Computed values

| compound | symmetry | case | theory | remark | result |
|---|---|---|---|---|---|
| Ba₂AlNbO₆ | Fm-3m, no. 225 | K_Ba, optimal growth conditions for forming the defect | r2SCAN with HSE06 band edges | - | formation energy in the +1 charge state with the Fermi level at the valence band maximum 1.98 eV; formation energy in the 0 charge state with the Fermi level at the valence band maximum 2.04 eV |
| K₅Y₂Si₄O₁₃F | P2₁/m, no. 11 | Zr_Y, Wyckoff 2e, fractional coordinates (0.83, 0.25, 0.61), defect formation energy minimized over allowed chemical potentials | r2SCAN with HSE06 band edges | further charges may be stable | formation energy in the +1 charge state with the Fermi level at the valence band maximum -3.48 eV |
| MoO3-II | P21/m | interstitial H, in equilibrium with the phases into which the crystal would decompose | r2SCAN+rVV10 with HSE06 band edges | further charges may be stable | formation energy in the +1 charge state with the Fermi level at the valence band maximum -1.65 eV; formation energy in the 0 charge state with the Fermi level at the valence band maximum 0.65 eV |
| Ag₄SiO₄ | P4₂/n, no. 86 | As_Si, at the chemical potentials of the host's decomposition phases | r2SCAN with HSE06 band edges | - | formation energy in the 0 charge state with the Fermi level at the valence band maximum 1.50 eV; formation energy in the -1 charge state with the Fermi level at the valence band maximum 3.59 eV |
| ZnCN2 | I-42d | Mg on Zn's site, in equilibrium with the phases into which the crystal would decompose | r2SCAN with HSE06 band edges | further charges may be stable | formation energy in the +2 charge state with the Fermi level at the valence band maximum 1.10 eV; formation energy in the +1 charge state with the Fermi level at the valence band maximum 0.12 eV; formation energy in the 0 charge state with the Fermi level at the valence band maximum 0.34 eV |
| karrooite (MgTi₂O₅) | Cmcm, no. 63 | Oᵢ, optimal growth conditions for forming the defect | r2SCAN with HSE06 band edges | further charges may be stable | formation energy in the 0 charge state with the Fermi level at the valence band maximum 2.03 eV; formation energy in the -1 charge state with the Fermi level at the valence band maximum 5.78 eV; formation energy in the -2 charge state with the Fermi level at the valence band maximum 8.06 eV |
| SnTe₃O₈ | Ia-3, no. 206 | C_O, 16c site (0.17, 0.17, 0.17), most favorable growth conditions for this defect | r2SCAN with HSE06 band edges | further charges may be stable | formation energy in the +4 charge state with the Fermi level at the valence band maximum -6.17 eV; formation energy in the +3 charge state with the Fermi level at the valence band maximum -3.28 eV; formation energy in the +2 charge state with the Fermi level at the valence band maximum -0.42 eV; formation energy in the +1 charge state with the Fermi level at the valence band maximum 2.92 eV; formation energy in the -1 charge state with the Fermi level at the valence band maximum 8.20 eV; formation energy in the -2 charge state with the Fermi level at the valence band maximum 10.86 eV |
| YBiO3 | Pnma | interstitial Bi, in the growth that favours it most | r2SCAN with HSE06 band edges | further charges may be stable | formation energy in the -2 charge state with the Fermi level at the valence band maximum 11.30 eV; formation energy in the -3 charge state with the Fermi level at the valence band maximum 13.46 eV |